Computed values

Sr$_2$Co$_3$Sb$_4$ (P-4m2, no. 115) was studied in PBEsol+SOC (remark: doubtful; another spin order may be lower), where its magnetic moment per formula unit equals 1.98 μB.
Within r2SCAN meta-GGA, Hf3PtB4 (P-6m2) is found to have a magnetic moment per formula unit of 0.00 μB.